First-principles data

formula; symmetry; functional; reflectance trough wavelength [nm]; reflectivity at the bottom of the spectral dip [%]
Ag4GaTe5; I4/m; r2SCAN+rVV10; 420; 31
FeMnSi2; P4/mmm; r²SCAN; 660; 38
Al2CuHf; Cmcm; r²SCAN; 520; 45
Ca3PdZn8; R-3m; r²SCAN; 750; 68
Rh5ZnZr6; Immm; r²SCAN; 440; 39
Al5Co4Si; C2/m; r²SCAN; 420; 29
AgPt2Se4; Fd-3m; r²SCAN; 560; 38
CNTi6Zn2; Fm-3m; r²SCAN; 390; 46
GaZnZr4; I422; r²SCAN; 620; 56
LaMgPt2Sc2; P-3m1; r²SCAN; 410; 36
Ba4Ag3Ga; Pmm2; r²SCAN; 440; 36
Au6Ca3Ge4Mg; Imm2; r²SCAN; 570; 50
AsBiGaSr2; P2_1/m; r2SCAN+rVV10; 620; 29
Sc3Te4; Cmmm; r2SCAN+rVV10; 450; 30
BiMg4NSb; Cmcm; r²SCAN; 720; 18
AgInSc; P-62m; r²SCAN; 480; 44
Al4GaZn2; R-3m; r²SCAN; 680; 85
Au3Ca2MgZn4; P-4m2; r²SCAN; 700; 75
Au4Ba3Mg4; I-43m; r²SCAN; 520; 58
Ni2PtSc5; I4/mcm; r²SCAN; 470; 46
Cu2MnS4Zn; I-42m; r²SCAN; 670; 2
Ge2In3IrSr3; P-62m; r²SCAN; 450; 44
ZrTi3As4; P3m1; r²SCAN; 460; 42
LaRhSi; P213; r²SCAN; 420; 43